MgSi2C2O (space group R3m) was studied in r²SCAN, where its volume per atom equals 10 A^3/atom.
AlLiSe6Zn4 (space group P3) was studied in r2SCAN+rVV10, where its theoretical Eg equals 2.4 eV.